| crystal | space group | functional | result |
|---|---|---|---|
| MnTiSe4 | C2/m | HSE06 | calculated band gap 0.00 eV |
| WSi | P2_13 | PET-OMAD-S (machine-learned potential) | arithmetic mean of the Voigt and Reuss shear moduli 120.5 GPa; Hill Young's modulus EH 308.4 GPa; elastic stiffness constant C11 370.4 GPa; elastic stiffness constant C12 164.7 GPa; elastic stiffness constant C44 134.0 GPa; ν_VRH 0.280 |
| TiLiI4 | P2/m | r2SCAN+U+rVV10 | total magnetic moment per atom 0.17 Bohr magnetons per atom |
| C5H8N4OS | P2_1/c | r2SCAN+rVV10 | conduction-band effective mass 6.40 m₀ |